Computed values

crystal & symmetry & system & functional & remark & result \\
\hline
rhombohedral AlNi4Si3 & R3 & - & r2SCAN & metallic, and in good metals electrons carry most of the heat & bulk-to-shear modulus ratio 2.62; vl 6.86 km/s; transverse sound velocity 3.45 km/s; Debye velocity 3.87 km/s; Debye temperature (ΘD) 514 K; minimum lattice thermal conductivity 1.5 W/m·K \\
Sc2MgTi & P4/mmm & (101) surface, ending in half a plane of Ti over Sc & r2SCAN & - & E_vac − EF 3.45 eV \\
cubic Hg3CaF8 & Pm-3m & - & PBEsol & doubtful: two programs disagree under PBEsol & Grüneisen constant γ at room temperature 2.352 \\
SrMg3Zn3 & P63/m & - & r2SCAN & - & bulk elastic modulus 37 GPa \\
triclinic Bi3SbO7 & P-1 & chlorine replacing oxygen, site 2i at 0.47 0.38 0.18 & HSE06 & - & transition level (-/+) above Ev 2.63 eV; transition level (-/+) below Ec 0.90 eV \\
cubic C12O12Ru4S4 & I-43m & at 1.5 GPa & r2SCAN+rVV10 & - & V/N 14.5 Å³ per atom \\
K6H4ClF & C2/m & - & r2SCAN+D3(BJ) & doubtful & hole effective mass mh* harmonically averaged over directions 3.149 m0 \\
rhombohedral Np3InK4Se8 & R-3m & - & r2SCAN+rVV10 & - & In-site Vzz -0.49 ×10²¹ V/m²; electric field gradient asymmetry η at the indium nucleus 0.00; In quadrupolar coupling constant CQ (absolute value) 9.08 MHz; highest In NQR frequency 1.51 MHz \\
α-Al2O3 & R-3c & fluorine–vacancy defect pair (F_{O}–V_{O}) & PBE0 & - & triple donor level (2+/3+) above Ev 3.61 eV; double donor level (+/2+) above Ev 3.99 eV; donor level (0/+) above Ev 7.09 eV; acceptor level (-/0) above Ev 7.46 eV \\
trigonal SbGaN2 & P-3m1 & - & HSE06 & - & calculated VBM–CBM gap 0.00 eV \\
(21-1) monoclinic BiAgPd3 surface & P21/m & - & PBEsol & - & E_vac − EF 4.65 eV \\
monoclinic Cs2S2O8 & P21/c & negative charge carriers (e⁻) & HSE06 + spin-orbit coupling & The electrons are so heavy that they may hop rather than move in bands, which the calculation assumes & 300 K Seebeck coefficient when doped to 1e+18 carriers per cubic centimeter -770 μV/K; 300 K Seebeck coefficient when doped to 1e+19 carriers per cubic centimeter -571 μV/K; 300 K Seebeck coefficient when doped to 1e+20 carriers per cubic centimeter -372 μV/K; 300 K Seebeck coefficient when doped to 1e+21 carriers per cubic centimeter -167 μV/K \\
monoclinic Ga2CaSr2As4 & C2/m & -1.2% biaxial strain in the (001) plane & r2SCAN & - & strain energy Es 2.463 meV atom⁻¹; half-trace of the in-plane stress tensor (compression negative) -1.266 GPa \\
orthorhombic W7Cr2V3 & Immm & +1.2% biaxial strain in the (100) plane & r2SCAN & - & lattice parameter a 4.293 Å; cell parameter along the b axis 6.211 Å; unit-cell edge length c 13.15 Å; D_calc 14.62 g/cm3; mean nearest-neighbour distance 2.639 Å; minimum distance from Cr to its nearest neighbors 2.638 Å \\
orthorhombic Zn4Cu4Ca3 & Immm & - & r2SCAN & - & imaginary dielectric function ε2 (interband only) at 0.5 eV 105; imaginary dielectric function ε2 (interband only) at 0.75 eV 46; imaginary dielectric function ε2 (interband only) at 1 eV 30; imaginary dielectric function ε2 (interband only) at 1.25 eV 22; imaginary dielectric function ε2 (interband only) at 1.5 eV 16; imaginary dielectric function ε2 (interband only) at 2 eV 7.4 \\
hexagonal GeSb2Te4 & R-3m & hole transport & HSE06 + spin-orbit coupling & - & 300 K Seebeck coefficient when doped to 1e+18 carriers per cubic centimeter 233 μV/K; 300 K Seebeck coefficient when doped to 1e+19 carriers per cubic centimeter 136 μV/K; 300 K Seebeck coefficient when doped to 1e+20 carriers per cubic centimeter 105 μV/K; 300 K Seebeck coefficient when doped to 1e+21 carriers per cubic centimeter 33 μV/K \\